Simulation summary

At the HSE06 level, CdSrBaAs₂ in Cmc2₁ ((001)-plane biaxial strain: -1%) shows a longest distance from Sr to its first shell of neighbours of 3.626 Å and a strain normal to the (001) plane of 1.037 %.